Simulation summary

[PBEsol] RhIn2 (No. 225): unit cell volume (Z = 4) = 248.5 Å³, volume per atom = 20.71 Å³
[r²SCAN] Tl2CuBrCl2 (No. 65): unit-cell volume (12 atoms) = 340.3 Å³